First-principles data

| Formula | Space group | Method | Result |
|---|---|---|---|
| bcc tungsten | - | revPBE | cell volume 32.52 Å³; number of atoms in the cell 2 |
| BeP2Sb2Si2Zn | C2, no. 5 | GGA-PBEsol | unit cell volume (16 atoms) 340.6 Å³ |
| Au2Ga3 | P6_3/mmc, no. 194 | r²SCAN | unit cell volume 187.7 Å³; number of formula units Z 2 |
| Ga2SnGeS6 | Fdd2 | vdW-DF-cx | unit-cell volume (160 atoms) 3734 Å³; volume per atom 23.34 Å³ |
| CMoN2Ti4 | P-6m2, no. 187 | r²SCAN | volume of the conventional unit cell (8 atoms) 92.87 Å³; volume per atom 11.61 Å³ |
| Cu3Al | Imm2 | r²SCAN | unit cell volume (Z = 2) 97.14 Å³ |
| NaS2TlZn | C2/m, no. 12 | r²SCAN | conventional cell volume (Z = 4) 487.4 Å³ |
| BrClCsISn | P4/mmm, no. 123 | r²SCAN | unit-cell volume (20 atoms) 822.2 Å³; volume per atom 41.11 Å³ |
| BaHfO6SrTi | I-4, no. 82 | MACE-MPA-0 (machine-learned potential) | unit cell volume 271.4 Å³; number of formula units Z 2 |
| Pb2SeBr2 | P-3m1 | r2SCAN+rVV10 | volume of the unit cell (5 atoms) 163.0 Å³ |
| CuMnP2Zn | P2_1, no. 4 | r2SCAN+rVV10 | unit cell volume (80 atoms) 1142 Å³ |
| AlAs2In | Pmc2_1, no. 26 | GGA-PBEsol | cell volume V 202.4 Å³; number of formula units Z 2 |
| CuPdSn | I4/mmm, no. 139 | MACE-MPA-0 (machine-learned potential) | volume of the unit cell 206.4 Å³; number of formula units Z 4; volume per atom 17.20 Å³ |
| AgAu2CuIn | P3m1, no. 156 | BEEF-vdW | cell volume V (Z = 1) 100.7 Å³ |
| As3Mn3Mo | C2/m, no. 12 | r2SCAN+rVV10 | cell volume 456.1 Å³; number of formula units Z 4 |
| Al4Sb3As | P-43m | PET-MAD-S 1.6 (machine-learned potential) | volume of the conventional unit cell 222.4 Å³; number of formula units Z 1 |